First-principles data

According to PET-OMat-S (machine-learned potential), Fe4NiPt5 [P4/mmm, no. 123] has a wavenumber of the lowest-lying optical phonon at the Brillouin zone centre (negative if imaginary) of 43.56 cm⁻¹. According to r2SCAN+DMFT at 600 K with a fixed double counting, orthorhombic CoSe2 [Pnnm] (double counting: fixed, kelvin: 600) has a DMFT magnetic-ion character of the band-edge states (lesser of the two edge values, 0 if there is no gap or a broad band defines it) of 0.00 %.